Compound, Space group, Case, Theory, Remark, Result
Li2TiVO4, P2/m, -, r2SCAN+U, -, shortest Ti–O distance 1.97 Å; shortest Li–O distance 2.06 Å; shortest V–O distance 2.07 Å
NaLaIn2Cl6, "R3, rhombohedral", -, hybrid DFT (HSE06), -, bulk modulus B0 13 GPa
LaNiIrO6, "P312, trigonal", -, r2SCAN+U shifted to the HSE06 gap, -, "calculated absorption onset relative to the band gap 0.04 eV; direct-transition absorption onset at α = 10 × 10⁴ cm⁻¹ 1.88 eV; coefficient of direct absorption for 589 nm light 25 per μm; ideal solar cell efficiency η (thickness L = 0.5 μm, direct absorption) 28.0 %"
RbSrRu2O8, "C2/m, monoclinic", -, DFT (r2SCAN), -, plasma frequency ωp 0.51 eV; root-mean-square Fermi velocity 0.65 ×10⁵ m/s; interconnect figure of merit ρλ 135 ×10⁻¹⁶ Ω m²; lowest plasma frequency ωp 0.41 eV; max. plasma freq. 0.59 eV; resistivity–mean free path product along the best axis 119 ×10⁻¹⁶ Ω m²
AuInO2, "R-3m, rhombohedral", -, r2SCAN+rVV10, -, net spin moment 0.00 μB/atom
Ba2Cu3O5, "Cmmm, orthorhombic", evaluated at temperature T = 300 K, DFT (r2SCAN), -, intragrain lattice thermal conductivity along a for a grain size of 100 nm 5.1 W/m-K; intragrain lattice thermal conductivity along b for a grain size of 100 nm 3.0 W/m-K; phonon thermal conductivity in the c direction inside one 100 nm grain 2.3 W/m-K
CdZn4Te5, "P3m1, trigonal", -, Boltzmann equation in r2SCAN+rVV10, -, "ratio of maximum to minimum directional lattice thermal conductivity at 300 K from the Boltzmann transport equation with the r2SCAN functional 1.75; lowest directional κL at 300 K (r2SCAN, phonon BTE) 3.95 W/m-K; mean phonon Γ/ω (r2SCAN+vdW, 300 K) 1.3 %; directionally averaged lattice thermal conductivity κL at 300 K from the r2SCAN phonon BTE 5.92 W/m-K"
MnRu5, "Cm, monoclinic", -, DFT (r2SCAN), -, largest sphere-integrated spin magnetic moment 3.30 μB
Cd6Hg12Zn3Te19I2, "P1, triclinic", distant dopant pair, hybrid DFT (HSE06), doubtful: it includes the strain energy of another functional's geometry, defect pairing energy (negative when pairing is favourable) -0.182 eV
RbPaTe2Cl, "P21/m, monoclinic", -, r2SCAN+rVV10, -, Pa spin moment magnitude (with SOC) 0.88 μB
BaSnGeO5, "C2/c, monoclinic", -, DFT (r2SCAN), -, electron polaron coupling constant α 1.94; polaronic binding energy of a conduction electron 104 meV; effective mass of the electron polaron 0.51 m₀; Fröhlich electron-phonon coupling parameter for holes 6.06; average energy of the polar longitudinal-optic modes 52 meV
Sc2AlSnC, "P4/mmm, tetragonal", -, DFT (r2SCAN), -, position of the reflectivity dip 460 nm; reflectivity at the dip 46 %
Y2TeS, "R3m, rhombohedral", -, DFT-LDA, -, minimum optical phonon frequency ω_min at the Γ point (imaginary modes negative) 132.2 cm^-1
EuFe4Sb12, "Im-3, cubic", -, DFT (r2SCAN), -, shortest Fe–Sb distance 2.57 Å; shortest Eu–Sb distance 3.43 Å
cubic HfP2O7, "Pa-3, cubic", valence-band holes, HSE06 + spin-orbit coupling, "The holes are so heavy that they may hop rather than move in bands, which the calculation assumes", thermoelectric power at 900 K and a carrier density of 1e+18 cm⁻³ 860 μV K⁻¹; thermoelectric power at 900 K and a carrier density of 1e+19 cm⁻³ 662 μV K⁻¹; thermoelectric power at 900 K and a carrier density of 1e+20 cm⁻³ 463 μV K⁻¹; thermoelectric power at 900 K and a carrier density of 1e+21 cm⁻³ 266 μV K⁻¹
BaSrMg4, "Imm2, orthorhombic", -, DFT (PBEsol), -, "isotropic aggregate VP 3.632 km s⁻¹; speed of sound (shear waves, polycrystal) 1.889 km s⁻¹; ΘD (elastic) 195.7 K"
CaMg6ZnO8, P4/mmm, at 300 K, DFT (r2SCAN), -, frequency below which phonons contribute 50% of κL 71 cm^-1; frequency below which phonons contribute 90% of κL 301 cm^-1
La6CoIn, C2/m, -, DFT (r2SCAN), -, lanthanum 5d density of states at the Fermi energy per eV per lanthanum atom 0.90; lanthanum 4f density of states at the Fermi energy per eV per lanthanum atom 0.11; cobalt 3d density of states at the Fermi energy per eV per cobalt atom 0.34; indium 5s density of states at the Fermi energy per eV per indium atom 0.023; indium 5p density of states at the Fermi energy per eV per indium atom 0.60
YMn2C2, Fddd, -, DFT (r2SCAN), -, G-modulus 75.1 GPa; E 190 GPa; Poisson's ratio ν 0.26; theoretical density 6.21 g/cc; bulk modulus of elasticity 134 GPa; universal anisotropy index A^U 0.24
SnBiSbTe4, "P2/m, monoclinic", -, hybrid DFT (HSE06), -, calculated Eg^dir 0.657 eV; direction-averaged hole mass mh (harmonic mean) 0.147 m₀
Cd2Ge2AsP3, "C2, monoclinic", -, an estimate of the branch point (r2SCAN), -, E_CNL − EV 0.16 eV
CrNbF6, "P-1, triclinic", -, r2SCAN+U, -, electron effective mass mn* (density of states) 9.8 m₀; effective density of states in the conduction band at 300 K 7.7e+20 cm^-3; energy of the next same-spin conduction band above the lowest conduction band 0.00 eV; mh* 24 m₀; mh* (DOS) 15 m₀; valence band effective density of states Nv at 300 K 1.5e+21 cm^-3
CaMg5In6, Immm, -, DFT (r2SCAN), -, "absorption cross section per particle volume (C_abs/V) for a small sphere immersed in water, 400 to 700 nm 9.8 μm²/μm³; absorption cross section per particle volume (C_abs/V) for a small sphere immersed in water, 700 to 1350 nm 2.4 μm²/μm³"
KLi4NbO5, "P-1, triclinic", "magnesium at the lithium position, 2i site at (0.16, -0.0, 0.38), under the growth conditions most favorable for the defect", r2SCAN with HSE06 band edges, further charges may be stable, "formation energy (charge +1, Fermi level at VBM) -2.90 eV; formation energy (charge 0, Fermi level at VBM) 1.76 eV"